{"compound": "Al2Cu3Zr", "space_group": "P6/mmm", "method": "r2SCAN meta-GGA", "per-atom electron population of the occupied Zr(4d) states": 3.2, "occupied Zr 4d band centre relative to EF [eV]": -1.73, "per-atom electron population of the occupied Cu(3d) states": 9.7, "occupied Cu 3d band centre relative to EF [eV]": -3.48, "per-atom electron population of the occupied Al(3p) states": 2.6, "occupied Al 3p band centre relative to EF [eV]": -3.47}
{"compound": "Ba4CaF10", "space_group": "I4/m", "system": "mobile electrons", "method": "r2SCAN+SOC", "peak thermoelectric power factor per relaxation time at 300 K for a thermopower magnitude of 100 μV/K or more [×10¹⁰ W/(m K² s)]": 3.1}
{"compound": "AlF3H2Rb2", "space_group": "Cmmm", "method": "r2SCAN meta-GGA", "mass density [g cm⁻³]": 2.96, "E_hull (compound itself excluded from the hull) [meV per atom]": 27, "energy of cohesion [eV per atom]": 3.77}
{"compound": "BaMgSe4Si", "space_group": "P2_1/m", "method": "HSE06 hybrid DFT", "computed bandgap [eV]": 2.48}